Calculated properties

| Compound | Space group | Functional | Result |
|---|---|---|---|
| EuNp(PO4)2 | P-1 | r2SCAN+U | electrons per atom (filled shells, Np 5f) 3.9; band centre from the Fermi level (filled shells, Np 5f) -1.04 eV; electrons per atom (filled shells, P 3p) 1.0; band centre from the Fermi level (filled shells, P 3p) -7.10 eV; electrons per atom (filled shells, O 2p) 4.9; band centre from the Fermi level (filled shells, O 2p) -4.75 eV |
| Ag6NiF8 | R-3 | r2SCAN+U | elastic constant (C11) 97.9 GPa; elastic constant (C12) 63.4 GPa; elastic constant (C13) 69.9 GPa; elastic constant (C33) 108 GPa; elastic constant (C44) 17.3 GPa; elastic constant (C14) -5.5 GPa |
| Ca2Rh6GaSnGe2 | P-6m2 | rev-vdW-DF2 | density of states within about 0.4 eV of the Fermi level 0.532 states/eV per atom |
| CaAgAl6 | P4/mmm | r2SCAN | energy of formation -0.15 eV per atom |